Calculated properties

1. trigonal MgSc2SnO6 (space group P-3m1, #164): PBEsol unit cell volume (Z = 1) 122.7 Å³, volume per atom 12.27 Å³
2. HfPtS3Se (space group Pm): LDA unit cell volume (6 atoms) 118.9 Å³
3. triclinic Mg11HfBeSi11As24 (space group P1, #1): r2SCANh unit cell volume 1114 Å³, number of formula units Z 1
4. FeTaN2 (space group P-6m2): MACE-MPA-0 (machine-learned potential) unit cell volume (Z = 1) 41.52 Å³
5. hexagonal AgZn2 (space group P63/mmc, #194): PBEsol unit cell volume 176.2 Å³, number of formula units Z 4
6. rhombohedral Hf3VO8 (space group R-3m, #166): PBEsol unit cell volume (hexagonal axes, Z = 3) 362.9 Å³
7. double perovskite Cs2KAgF6: PBE+D4 unit cell volume 816.8 Å³, number of atoms in the cell 40
8. PbHg3Te4 (space group P-43m): PBEsol unit cell volume 299.5 Å³, number of formula units Z 1, volume per atom 37.44 Å³
9. monoclinic In2PSb (space group Cm, #8): r2SCAN unit cell volume 482.1 Å³, number of formula units Z 4
10. cubic MgRh4Se8 (space group F-43m, #216): PET-MAD-S 1.6 (machine-learned potential) unit cell volume 1168 Å³, number of atoms in the cell 52
11. filled skutterudite PrRu4P12: HSE06 unit cell volume (Z = 2) 517.5 Å³
12. tetragonal AgCdSb3 (space group I4mm, #107): rVV10 unit cell volume 273.7 Å³, number of formula units Z 2
13. LuPd2Sn (space group Fm-3m): PBEsol unit cell volume (Z = 4) 289.9 Å³
14. hexagonal Sc2Y (space group P6/mmm, #191): PBEsol unit cell volume (3 atoms) 77.63 Å³
15. BaCdSi2 (space group Amm2): PBEsol unit cell volume 204.0 Å³, number of atoms in the cell 8
16. tetragonal PdRuMoO6 (space group P42nm, #102): r2SCAN unit cell volume 199.4 Å³, number of atoms in the cell 18, volume per atom 11.08 Å³